Calculated properties

Formula, Space group, Functional, Result
MnLaBaO4, Pnma, r2SCAN+U, mean Mn spin moment together with the spin it induces in its surroundings 4 μB
Ba2LaRhO6, Fm-3m, r²SCAN, mean Rh spin moment together with the spin it induces in its surroundings 1.99 μB
PdNiCsF5, Imma, r2SCAN+U, mean Ni spin moment together with the spin it induces in its surroundings 2 μB
TaMnCuO6, P4_2nm, r²SCAN, mean Cu spin moment together with the spin it induces in its surroundings 1.79 μB; mean Mn spin moment together with the spin it induces in its surroundings 2.91 μB